Y<sub>6</sub>Pt<sub>2</sub>Al (space group Immm, No. 71) was studied in DFT-r2SCAN, where its bulk elastic modulus equals 66 GPa.

Within r²SCAN with HSE06 band edges, N<sub>O</sub> in orthorhombic yttrium orthoaluminate (Wyckoff 8d, x = 0.21, y = 0.54, z = 0.71, optimal growth conditions for forming this defect) (remark: further charges may be stable) is found to have a defect formation energy at the valence band maximum (q = +3) of -1.87 eV, a defect formation energy at the valence band maximum (q = 0) of 2.33 eV and a defect formation energy at the valence band maximum (q = -1) of 4.83 eV.

Within SevenNet-l3i5 (machine-learned potential), Pb<sub>2</sub>P<sub>2</sub>O<sub>5</sub> (space group Immm, No. 71) is found to have a lowest zone-center optical phonon frequency (negative if imaginary) of -442.5 cm⁻¹.

Li<sub>3</sub>As(0001) on top of WSe<sub>2</sub>(0001) was studied in r²SCAN+rVV10, where its W<sub>sep</sub> equals 0.363 J/m^2, its shortest film–substrate distance equals 2.62 Å and its interface dipole potential equals -0.847 eV.

Neutral Va<sub>Cu</sub> in orthorhombic copper germanium selenide (space group Imm2, No. 44) (Cu-rich conditions) was studied in DFT-r2SCAN, where its E<sub>f</sub> equals 0.29 eV.

tetragonal TlInSe2 (space group I4/mcm) was studied in an optimally tuned hybrid (PBE-based), where its optimally tuned short-range exact-exchange fraction equals 26.6 % and its spatial spread of the Wannier orbital on which the hybrid functional is tuned equals 3.30 Å².

Sc6WO12 (space group R-3) was studied in harmonic phonons in HSE06 (as a correction to r²SCAN's), where its per-axis RMS thermal displacement of O atoms at 298 K from HSE06 equals 0.078 Å and its average O phonon frequency (HSE06) equals 447 cm⁻¹.

Within DFT-r2SCAN, Sc3Fe7Al2 (space group R-3m) is found to have a volume of 14.6 Å^3/atom.